r²SCAN+rVV10 with HSE06 band edges run on antimonene/BiOBr vdW heterojunction (remark: unreliable, as it has next to no gap; this method failed a lab check: barrier for holes) finished: hole barrier from the lower sheet into the upper = -3.027 eV
r²SCAN+rVV10 with HSE06 band edges run on In2Se3-tet/GaSe vdW heterojunction (remark: this method failed a lab check: barrier for holes) finished: hole barrier from the lower sheet into the upper = -0.857 eV